Task: estimate the r2SCAN+rVV10 result for I-42d CuAlS2(110) on F-43m ZnS(110).
Answer: W_sep 1.39 J/m2, closest atomic contact across the interface 2.28 angstrom and interface dipole barrier 0.30 eV

Task: estimate the r2SCAN+rVV10 result for Ca2GeSe4 (space group Ama2).
Answer: modulus of elasticity in shear 17.5 GPa, Young's modulus of elasticity 45.5 GPa, Poisson coefficient 0.30, density 4.27 g cm⁻³, bulk modulus 36.3 GPa and elastic anisotropy (universal index) 0.30

Task: estimate the r2SCAN+rVV10 result for Cd2Sn2SbAs3 (space group C2).
Answer: elastic stiffness C46 0.2 GPa

Q: What does HSE06 hybrid DFT give for a Li_Zn-Mg_Zn pair in InGaZnO4 (space group P2/m) (alloy in an ordered configuration)?
A: The (1+/0) thermodynamic transition level above the valence band edge is 0.28 eV, the (1+/0) thermodynamic transition level below the conduction band edge is 2.70 eV, the (0/1-) thermodynamic transition level above the valence band edge is 0.59 eV and the (0/1-) thermodynamic transition level below the conduction band edge is 2.39 eV.

Task: estimate the HSE06 hybrid DFT result for the (10-1) facet of YP3O9 (space group P2_1/m) (outermost layer 2 O, subsurface 2 O, from the bulk band edges).
Answer: E_vac − E_VBM 9.63 eV

Task: estimate the r2SCAN+rVV10 shifted to the HSE06 gap result for AgPbPuCl6 (space group P4_2nm).
Answer: optical absorption edge at 1 μm⁻¹ (direct transitions only) 3.78 eV, computed blueshift of the absorption onset from the bandgap 0.26 eV, optical absorption edge at 10 μm⁻¹ (direct transitions only) 5.67 eV, absorption coefficient at 589 nm from direct transitions 0.00 per μm and limiting efficiency of a 0.5-micrometre-thick solar cell based on the direct absorption spectrum 0.3 %

Task: estimate the r2SCAN meta-GGA result for LaNiPdSnAs (space group P4/nmm).
Answer: imaginary dielectric function ε2 (interband only) at 0.5 eV 43, imaginary dielectric function ε2 (interband only) at 0.75 eV 49, imaginary dielectric function ε2 (interband only) at 1 eV 39, imaginary dielectric function ε2 (interband only) at 1.25 eV 27, imaginary dielectric function ε2 (interband only) at 1.5 eV 19 and imaginary dielectric function ε2 (interband only) at 2 eV 14

Q: What does r2SCAN+rVV10 give for C12H8N4O14Pr2 (space group C2/c) (remark: 4f levels left out)?
A: The energy per unit area required to peel a layer from the bulk is 40.7 meV/Å^2, the per-atom exfoliation energy is 46 meV atom⁻¹, the exfoliation energy without layer relaxation is 54.0 meV/Å^2 and the monolayer IP is 6.49 eV.

Task: estimate the HSE06+SOC result for CaBiO3 (space group P21/c).
Answer: thermoelectric power of the undoped crystal at 900 K with density-of-states scattering -679 μV K⁻¹

Q: What does r2SCAN+rVV10 give for Ag4TiTe4 (space group I-42m) (at 300 K)?
A: The κL is 0.62 W/mK, the lattice contribution to thermal conductivity in the isotopically pure limit is 0.62 W/mK, the polycrystalline lattice thermal conductivity (100 nm grain size) is 0.44 W/mK, the thermal diffusivity α (lattice only) is 0.44 mm²/s, the constant-volume volumetric heat capacity ρc_v is 1.39 MJ/(m³ K) and the heat-capacity-weighted relative anharmonic linewidth (% of phonon frequency) is 5.2.

Task: estimate the r2SCAN with HSE06 band edges result for crystalline Hf3WC4 on top of a-HfO2, with 2 interfacial O atoms per nm² (remark: a learned potential made the glass; doubtful).
Answer: p-type Schottky barrier height 3.124 eV

Q: What does r2SCAN+rVV10 give for I4/mmm NbGa3(001) on P2/c YTaO4(001), fit 3 (remark: this method failed a lab check: work of separation)?
A: The W_sep is 1.57 J/m2.

Task: estimate the PET-OMat-S (machine-learned potential) result for Ga3P2Sb (space group I-4m2) (+1.6% biaxial strain in the (001) plane).
Answer: volume 24.1 Å3/atom

Q: What does r2SCAN meta-GGA give for ZrZnGe (space group I4/mmm)?
A: The abs(CQ) for Zn is 7.83 MHz, the highest NQR transition frequency for Zn is 2.34 MHz, the Ge-site Vzz is 4.20 ×10²¹ V/m², the germanium electric field gradient (EFG) asymmetry parameter is 0.00, the abs(CQ) for Ge is 19.9 MHz and the highest NQR transition frequency for Ge is 3.32 MHz.

Q: What does r2SCAN+D4 give for Sc2TeI2 (space group R-3m)?
A: The bulk modulus K is 24 GPa.

Q: What does r2SCAN+rVV10 give for YCl2F (space group Immm)?
A: The heat of formation is -3.26 eV atom⁻¹.

Task: estimate the DD-RSH-CAM result for V_S in Ag2MgGeS4 (space group I-4) (remark: further charges may be stable).
Answer: (2+/0) thermodynamic transition level above the valence band edge 1.18 eV and (2+/0) thermodynamic transition level below the conduction band edge 1.90 eV

Q: What does r2SCAN+U give for Cs2AgCeBr6 (space group Fm-3m)?
A: The net magnetic moment μ is 0.10 μB per atom.

Q: What does DFT (PBEsol) give for WRu2Co (space group Pmm2)?
A: The computed bandgap energy is 0.00 eV.

Task: estimate the r2SCAN meta-GGA result for CmCuZnP2 (space group P3m1).
Answer: ε′(633 nm) 14 and Im(ε) at 633 nm 15

Q: What does r2SCAN meta-GGA give for BiMg2InO6 (space group R3)?
A: The maximum thickness-shear electromechanical coupling coefficient k² is 0.6 %, the maximum e31,f of a clamped film is 0.42 C/m2 and the max. energy harvesting FoM is 1.6 GPa.

Q: What does r2SCAN+rVV10 give for C7H2AgI3O2 (space group P2_1/c)?
A: The hole mass along the b-axis is 1.7 m_0 and the hole mass 3° off the ab-plane normal is 27 m_0.

Task: estimate the r2SCAN meta-GGA result for Sr3Ge2B6O16 (space group P-1).
Answer: electron–LO-phonon coupling constant αe 2.89, electron-polaron binding energy Eb 181 meV, polaron mass for electrons 1.1 m_0, hole–LO-phonon Fröhlich coupling αh 10.3 and average LO phonon energy 60 meV

Task: estimate the r2SCAN with HSE06 band edges result for an Er5Ga3/BeTe(001) stack (remark: this method failed its lab check; 4f levels left out).
Answer: n-type Schottky barrier height 0.77 eV and p-type Schottky barrier height 1.64 eV